Calculations on a N-on-O substitution in O6Sb2W (P-1) (Wyckoff position 2i (0.02, 0.74, 0.94)) with r2SCAN with HSE06 band edges yield a (+3/+2) charge transition level below the CBM of 2.08 eV.
With r²SCAN, we obtain for AlGa2PSb2 (P3m1) (-1.5% axial strain in the [1-100] direction) a density of states within about 0.2 eV of the Fermi energy of 0.024 states/eV per atom, an energy difference ΔE with respect to the unstrained lattice of 1.718 meV/atom and an applied uniaxial stress (σ > 0 for tension) of -1.415 GPa.
With r²SCAN, we obtain for YPdIn3 (Pnma) a heat of formation of -0.6 eV per atom.
With r²SCAN, we obtain for As2CaRu (P4/nmm) an unscreened free-carrier plasma energy ħω_p of 5.74 eV, a minimum unscreened ħω_p over polarizations of 0.68 eV, a lowest plasmon energy of 13.34 eV, a −ε′/ε″ (633 nm) of 0.06, an absorptance averaged over the solar spectrum in the opaque limit of 42 % and a daylight transmittance of a 10 nm film of 29 %.
Calculations on IrSr2Zn2 (C2/m) with r²SCAN yield a 46 component of the elastic stiffness tensor in Voigt notation of 2.2 GPa.
With r2SCAN with HSE06 band edges, we obtain for Mg on CdSe(0001) (remark: this method failed a lab check: a barrier's change between two contacts on one III–V crystal; this method failed a lab check: a barrier's change between two nitrides or other such compounds on Si or Ge) an electron barrier height of -0.297 eV and a hole barrier height of 1.71 eV.
With r2SCAN and r2SCAN+rVV10, we obtain for P2Se6Ti (R3) a highest polar longitudinal optical phonon frequency of 514 cm^-1.
With r2SCAN+rVV10, we obtain for SiTe2 (I41/acd) a volume per atom of 34 Å³ per atom.